Ir2 Pd1 Y5 (space group I4/mcm) by r2SCAN → total spin moment (SOC included) 0.38 μB per formula unit
amorphous O₀.₆₂₅Al₀.₂₅Si₀.₁₂₅, Ga replacing Al, arithmetic mean over sites by HSE06 (remark: this method failed its lab check; a learned potential made the glass; HSE06 spreads holes too much in silica) → U_eff (q = -1) -0.98 eV
(011̄5) C4 Sc1 Ti3 surface (space group R3̄m) by r2SCAN → surface energy per unit area 2.12 J/m^2
Ag1 Au1 Hf1 In1 (space group F4̄3m) by r2SCAN → Hf-5d N(E_F) per eV per Hf atom 0.69, Ag-4d N(E_F) per eV per Ag atom 0.031, Au-5d N(E_F) per eV per Au atom 0.093, In-5s N(E_F) per eV per In atom 0.018, In-5p N(E_F) per eV per In atom 0.19
Ca2 S4 Si1 (space group Ama2) by r2SCAN → E_g (r2SCAN, no SOC) 3.55 eV
LiLa4AuO8 (space group Cmmm) by r2SCAN+SOC → magnitude of the valence-band spin splitting 0.00 meV, linear-in-k valence-band spin-splitting parameter 0.00 eV Å, conduction band spin-splitting energy 0.00 meV, conduction band spin splitting parameter α_c 0.00 eV Å
Ag1 O8 Rb1 S2 (space group P1̄) by HSE06 → calculated smallest direct band-gap energy E_g,dir 2.24 eV, calculated band gap in the presence of spin-orbit coupling 2.10 eV
Sr2Pd3InSb4 (space group P-4m2) by r2SCAN+rVV10 → average imaginary part of the interband relative permittivity (800–2500 nm) 18